[DFT-r2SCAN] triclinic RbSbBrF₃ in P1̄, #2: Fröhlich αe = 5.39, Fröhlich polaron binding energy for electrons = 141.9 meV, mean LO-phonon energy ELO = 24 meV, ε∞ (polaron model input) = 2.84, static dielectric constant ε0 in the Fröhlich polaron model = 7.5
[r2SCAN+rVV10] tetragonal Zn₂GeSe₄ in I4̄, #82: Fröhlich αe = 0.36, Fröhlich polaron binding energy for electrons = 9.9 meV, hole Fröhlich coupling constant α = 0.66, large-polaron binding energy Ep (holes) = 18.6 meV, mean LO-phonon energy ELO = 28 meV, static dielectric constant ε0 in the Fröhlich polaron model = 10.2
[DFT-r2SCAN] tetragonal CaCrO₄ in I4₁/a, #88: Fröhlich αe = 4.52, Fröhlich polaron binding energy for electrons = 250.5 meV, hole Fröhlich coupling constant α = 5.88, mean LO-phonon energy ELO = 52 meV, ε∞ (polaron model input) = 3.88, static dielectric constant ε0 in the Fröhlich polaron model = 11.8
[DFT-r2SCAN] InGaTeO6 in P312: Fröhlich αe = 1.20, Fröhlich polaron binding energy for electrons = 80.7 meV, hole Fröhlich coupling constant α = 5.81, mean LO-phonon energy ELO = 66 meV, ε∞ (polaron model input) = 3.98, static dielectric constant ε0 in the Fröhlich polaron model = 11.3
[DFT-r2SCAN] trigonal CaAl₂C₂ in P3̄m1, #164: Fröhlich αe = 0.70, Fröhlich polaron binding energy for electrons = 49.7 meV, hole Fröhlich coupling constant α = 0.84, large-polaron binding energy Ep (holes) = 59.8 meV, mean LO-phonon energy ELO = 70 meV, ε∞ (polaron model input) = 7.98
[DFT-r2SCAN] cubic ZnAl₂S₄ in Fd3̄m, #227: Fröhlich αe = 0.81, Fröhlich polaron binding energy for electrons = 43.6 meV, ε∞ (polaron model input) = 5.81, static dielectric constant ε0 in the Fröhlich polaron model = 10.6, mean LO-phonon energy ELO = 53 meV
[DFT-r2SCAN] pyrite-type MgSe₂: Fröhlich αe = 0.93, Fröhlich polaron binding energy for electrons = 33.9 meV, hole Fröhlich coupling constant α = 1.16, large-polaron binding energy Ep (holes) = 42.4 meV, mean LO-phonon energy ELO = 36 meV, ε∞ (polaron model input) = 6.44
[DFT-r2SCAN] trigonal BaCa₂P₂ in P3̄m1, #164: Fröhlich αe = 1.62, Fröhlich polaron binding energy for electrons = 50.6 meV, ε∞ (polaron model input) = 6.08, static dielectric constant ε0 in the Fröhlich polaron model = 14.1, mean LO-phonon energy ELO = 30 meV
[r2SCAN+rVV10] monoclinic Zn₂GaTe₂Cl₃ in C2, #5: Fröhlich αe = 1.24, Fröhlich polaron binding energy for electrons = 32.9 meV, mean LO-phonon energy ELO = 26 meV, static dielectric constant ε0 in the Fröhlich polaron model = 7.3